First-principles data

| crystal | symmetry | method | maximum integrated spin magnetization within an atomic sphere [Bohr magnetons] |
|---|---|---|---|
| Cs3AgMn2Br8 | P-3m1 | r²SCAN+U+rVV10 | 4.36 |